Compound & Symmetry & Case & Functional & Result \\
\hline
Pr$_{2}$Si & Pnma & - & DFT (r2SCAN) & volume 29.2 Å³ per atom \\
Sr3Cu3(PO4)4 & C2/c & (10-1) surface, ending in SrO over O, P, O, O, Cu, O, PO, O, O, SrCu, O, O, PO, O, Cu, O, O, P, O, SrO, SrO, O, P, O, O, Cu, O and O, from the bulk band edges & DFT (r2SCAN) & surface ionization energy 4.63 eV \\